## Ti4Al2ON in P-3m1
DFT (r2SCAN) results
elastic constant C11: 316 GPa
elastic constant C12: 73.7 GPa
elastic constant C13: 105 GPa
elastic constant C33: 303 GPa
elastic constant C44: 124 GPa
elastic constant C14: -10.4 GPa

## GaCd2AgSe2S2 in Cm
r2SCAN+rVV10 results
elastic constant C46: -1.6 GPa

## Ba2HoTaO6 in Fm-3m
DFT (r2SCAN) results
elastic constant C11: 315 GPa
elastic constant C12: 75.9 GPa
elastic constant C44: 77.0 GPa

## Ru5Sc6As in Immm
DFT (r2SCAN) results
elastic constant C11: 218 GPa
elastic constant C12: 92.3 GPa
elastic constant C13: 114 GPa
elastic constant C22: 222 GPa
elastic constant C23: 101 GPa
elastic constant C33: 217 GPa

## Rh7La3P2 in Cmmm
DFT (r2SCAN) results
elastic constant C11: 210 GPa
elastic constant C12: 127 GPa
elastic constant C13: 111 GPa
elastic constant C22: 206 GPa
elastic constant C23: 113 GPa
elastic constant C33: 200 GPa

## ikaite (CaCO3·6H2O)
r2SCAN+rVV10 results
elastic constant C11: 63.1 GPa
elastic constant C12: 22.4 GPa
elastic constant C13: 22.7 GPa
elastic constant C22: 96.7 GPa
elastic constant C23: 23.3 GPa
elastic constant C33: 74.2 GPa